Computed values

When bcc elemental iron (space group Im-3m, #229) is calculated with PET-OMat-S (machine-learned potential), the unit cell volume is 22.77 Å³, the number of atoms in the cell is 2 and the volume per atom is 11.39 Å³.

When Na2Sb2SeS3 (space group Pm, #6) is calculated with PBEsol, the unit cell volume is 184.5 Å³ and the number of atoms in the cell is 8.

When Cu2CdGeTe2Se2 (space group C2) is calculated with HSE06+D3, the unit cell volume is 395.7 Å³, the number of formula units Z is 2 and the volume per atom is 24.73 Å³.

When PtPd3Fe12 (space group Im-3m, #229) is calculated with EAM (force field), the unit cell volume is 399.6 Å³ and the number of formula units Z is 2.

We ran rigid-ion Morse (force field) on Zr2SrBaO6 (space group I4/mmm, #139) and found that its unit cell volume (20 atoms) is 291.7 Å³.

When V2TaTiC4 (space group C2/m, #12) is calculated with PBEsol, the unit cell volume (16 atoms) is 153.7 Å³ and the volume per atom is 9.608 Å³.

When ScY3O6 (space group Ia-3, #206) is calculated with r²SCAN, the unit cell volume is 1132 Å³ and the number of formula units Z is 8.

We ran r²SCAN on Y2Co8SiGe (space group Immm) and found that its unit cell volume (24 atoms) is 338.0 Å³.

We ran r2SCAN+rVV10 on Bi2FrCl7 (space group Cmmm, #65) and found that its unit cell volume (Z = 2) is 647.0 Å³.

When MnGaAl2 (space group P42/mnm) is calculated with r²SCAN, the unit cell volume (16 atoms) is 260.5 Å³.

When SnGeSi6O16 (space group C2/m) is calculated with rev-vdW-DF2, the unit cell volume (48 atoms) is 416.3 Å³.

When Pt2Li2S5 (space group C2/m, #12) is calculated with r2SCAN+rVV10, the unit cell volume (Z = 4) is 638.6 Å³.

We ran PET-OMat-S (machine-learned potential) on NdNbO4 (space group I41/a) and found that its unit cell volume is 334.3 Å³ and its number of formula units Z is 4.

When ZrSi4C5 (space group R3m, #160) is calculated with PBE, the unit cell volume (hexagonal axes) is 349.2 Å³ and the number of formula units Z is 3.

We ran r2SCAN+U on V2InTl3F9 (space group C2/m, #12) and found that its unit cell volume (Z = 2) is 500.7 Å³.

When CsCl-type AuTi is calculated with PBE, the unit cell volume (2 atoms) is 35.04 Å³.

We ran HSE03 on Al2Cd3MgCa6 (space group I4mm, #107) and found that its unit cell volume is 676.0 Å³ and its number of formula units Z is 2.

We ran PBEsol on thortveitite-type scandium digermanate (space group C2/m, #12) and found that its unit cell volume (22 atoms) is 273.2 Å³.

When CaBaLi2H6 (space group Fm-3m, #225) is calculated with PBEsol, the unit cell volume (40 atoms) is 432.9 Å³.

We ran r2SCAN+rVV10 on CaTlF3 (space group C2/m, #12) and found that its unit cell volume (20 atoms) is 341.0 Å³.

We ran PBE on elemental sulfur (space group Pm-3m, #221) and found that its unit cell volume is 17.40 Å³ and its number of atoms in the cell is 1.

When SnIn2CdO6 (space group R-3, #148) is calculated with PBEsol, the unit cell volume (hexagonal axes, Z = 3) is 401.9 Å³ and the volume per atom is 13.40 Å³.

We ran r²SCAN on Zn12Ti (space group I4/mmm, #139) and found that its unit cell volume (26 atoms) is 373.4 Å³.

We ran LDA on Na2CdSiS4 (space group I-42m) and found that its unit cell volume (Z = 2) is 309.9 Å³.